DFT results

Calculations on orthorhombic Ba3ZnNb2O9 in Cmmm with DFT-r2SCAN yield a unit-cell volume of 417.9 Å³ and a number of atoms in the cell of 30.